Calculated properties

We ran r2SCAN meta-GGA on La₂Pt₃AuAs₄ (P4̄m2) and found that its density of states at the Fermi energy is 0.30 per eV per atom.
We ran r2SCAN meta-GGA on MgCdZn₄P₄ (C2/m) and found that its energy of mixing ΔE_mix (reference states: MgZn₂P₂ and CdZn₂P₂, both in space group P3̄m1) is 5.689 meV/atom.
We ran r2SCAN meta-GGA on Y₃AgGa₂ (P3̄m1) and found that its computed band gap is 0.0 eV.
When holes in half-Heusler LiAlGe is calculated with HSE06 + spin-orbit coupling, the Seebeck coefficient α for a doping density of 1e+18/cm³ at 900 K is 39 μV/K, the Seebeck coefficient α for a doping density of 1e+19/cm³ at 900 K is 211 μV/K, the Seebeck coefficient α for a doping density of 1e+20/cm³ at 900 K is 224 μV/K and the Seebeck coefficient α for a doping density of 1e+21/cm³ at 900 K is 83 μV/K.
When hexagonal ZnS is calculated with HSE06 hybrid DFT, the computed min. direct gap is 3.349 eV and the relative energy vs. the P3m1 polymorph is 0.96 meV/atom. In the lab, it shows a band gap of 3.91 eV (2H, 2 K, gap at Gamma).
When the (010) surface of ScAl3N4 (Pm) is calculated with band alignment in G0W0 (on r²SCAN's bands), the E_vac − E_VBM (G0W0, lowest-energy surface) is 6.35 eV and the G0W0 electron affinity of the most stable surface is 0.99 eV.
We ran rVV10 on a neutral S vacancy (site 5 of 5) in W3VS5Se3 (P3m1) (36-atom cell, from the pure elements) and found that its E_form is 3.4 eV.
We ran r2SCAN meta-GGA on the (110) surface plane of HfZr₄N (P1̄) (11.1 Å thick layer) and found that its ⟨dNN⟩ is 2.363 Å, its height difference between the highest and lowest nuclei in the film is 10.27 Å and its shortest interatomic contact is 2.138 Å.
We ran r²SCAN+U+rVV10 on Mn₂ZrF₈·6H₂O (C2/c) and found that its E_above_hull is 0.0 meV/atom and its theoretical density is 2.93 g/cc.
When Cu(BF₄)F (C2/m) is calculated with r²SCAN+U+rVV10, with HSE06's ε∞, the static relative permittivity is 4.
We ran r²SCAN + spin-orbit coupling on Cs₄La₃BiS₈ (R3̄m) and found that its VB spin splitting is 0.00 meV, its spin-splitting parameter α of the valence band is 0.00 eV Å, its magnitude of the conduction-band spin splitting is 0.00 meV and its conduction-band spin-splitting coefficient α is 0.00 eV Å.
We ran r²SCAN+rVV10 with HSE06 band edges on Pna21 CdP2(100) on Pnna BiTaO4(010) and found that its ΔEv (CdP₂ relative to BiTaO₄) is 2.03 eV and its ΔEc (CdP₂ relative to BiTaO₄) is -0.0657 eV.
We ran r²SCAN+rVV10 on K₃Ba₂PaS₆ (C2/m) and found that its electron DOS mass mde is 19 mₑ, its Nc at room temperature is 2.2e+21 per cm³, its energy difference between the first and second conduction bands is 0.16 eV, its hole effective mass mp* is 2.5 mₑ, its mh* (DOS) is 5.5 mₑ and its valence band effective density of states Nv at room temperature is 3.3e+20 per cm³.
We ran r2SCAN meta-GGA on the V 2p core level of AlVO₄ (P1̄) (reference: vanadium, in space group 229) and found that its electron binding energy with the valence band edge Ev taken as zero is 514.72 eV, its core-level ΔEb is 2.62 eV, its initial-state component of the XPS chemical shift is 0.47 eV and its final-state relaxation component of ΔBE is 2.15 eV.
We ran HSE06+BSE on AlB₂N₃ (P6₃mc) (-1.5% biaxial strain parallel to (0001), zero out-of-plane strain) and found that its binding energy of the lowest zero-momentum exciton is 0.404 eV, its lowest bright exciton energy is 5.998 eV and its 589 nm refractive index with excitonic contributions included is 2.186.
When Nb₂Pd₉Bi (P4/mmm) is calculated with r2SCAN meta-GGA, the 4d orbital population per Nb atom (occupied states) is 3.9, the Nb 4d-band center vs. EF (occupied states) is -3.58 eV, the 4d orbital population per Pd atom (occupied states) is 9.2, the Pd 4d-band center vs. EF (occupied states) is -3.56 eV, the 6s orbital population per Bi atom (occupied states) is 1.7 and the Bi 6s-band center vs. EF (occupied states) is -11.41 eV.
We ran r2SCAN meta-GGA on HfZrPt (P4/mmm) and found that its absolute value of the nuclear quadrupole coupling constant of zirconium is 17.9 MHz and its highest-frequency Zr NQR line is 5.37 MHz.
When a zinc monovacancy in La₂MgZnTe₅ (Cmc2₁) is calculated with DD-RSH-CAM, the ε(0/−) − Ev is 0.48 eV, the Ec − ε(0/−) is 0.93 eV, the ε(−/2−) − Ev is 0.52 eV and the Ec − ε(−/2−) is 0.89 eV.
We ran r²SCAN+rVV10 on C₂H₅N₃NaO₄PS (P1̄) and found that its 2p orbital population per C atom (occupied states) is 1.6, its carbon 2p band centre (filled states only, valence band top at zero) is -7.00 eV, its 3p orbital population per P atom (occupied states) is 1.6, its phosphorus 3p band centre (filled states only, valence band top at zero) is -6.36 eV, its 2p orbital population per O atom (occupied states) is 4.8 and its oxygen 2p band centre (filled states only, valence band top at zero) is -3.77 eV.
We ran r2SCAN meta-GGA on AgNbTeO₆ (P3̄1c) (remark: has imaginary modes) and found that its min. phonon freq. (imag. as negative) is -17 cm⁻¹ and its maximum phonon frequency is 721 cm⁻¹.
We ran r²SCAN+U on BiMnGaO₅ (Pbam) and found that its pressure coefficient of the band gap dE_g/dP is 6.6 meV/GPa, its computed band gap volume deformation potential is -1.14 eV, its computed hydrostatic deformation potential of the lowest direct gap (dE/d ln V) is -1.17 eV, its volume scaling exponent of the magnetic moment is 0.46 and its bulk modulus is 171 GPa.
When CdIn₄Sb₄Se (R3m) is calculated with HSE06 + spin-orbit coupling, the undoped conductivity σ along lattice vector a divided by scattering time τ at room temperature is 0.11 ×10¹⁸ per Ω m s, the undoped conductivity σ along lattice vector a divided by scattering time τ at 600 K is 0.55 ×10¹⁸ per Ω m s and the undoped conductivity σ along lattice vector a divided by scattering time τ at 900 K is 1.2 ×10¹⁸ per Ω m s.
We ran r2SCAN meta-GGA on Sm₂Cu(SO₄)₂(TeO₃)₂ (P1̄) and found that its elastic modulus c24 is -1.3 GPa, its elastic modulus c25 is -6.7 GPa, its elastic modulus c26 is -0.4 GPa, its elastic modulus c34 is 0.7 GPa, its elastic modulus c35 is -5.0 GPa and its elastic modulus c36 is 13.2 GPa.
When Tl3DyBi2S6 (C2/m) is calculated with r²SCAN+rVV10 shifted to the HSE06 gap, the n (E ∥ b, λ = 589 nm) is 3.77, the index of refraction at 589 nm for light polarized 51° from the c-axis is 3.78 and the principal refractive index at 589 nm (33° from a) is 3.81.